MnB4 (space group Pnnm), (101) surface plane; RPBE; RPBE adsorption energy of N: -0.62 eV